PET-MAD-S 1.6 (machine-learned potential) predicts that lanthanum yttrium aluminum oxide (LaYAl$_{2}$O$_{6}$) (space group R32) has a volume of the unit cell (hexagonal axes, 30 atoms) of 315.6 Å³ and a volume per atom of 10.52 Å³.

HISS+SOC predicts that Hf$_{3}$NbCN$_{3}$ (space group Amm2) has a cell volume V of 183.1 Å³ and a number of atoms in the cell of 16.

GFN1-xTB (tight binding) predicts that In$_{2}$AsP (space group P3m1) has a cell volume of 327.1 Å³ and a number of atoms in the cell of 12.

MACE-MPA-0 (machine-learned potential) predicts that hexagonal trisodium bismuthide (space group P6$_{3}$/mmc) has a cell volume V (8 atoms) of 252.6 Å³ and a volume per atom of 31.57 Å³.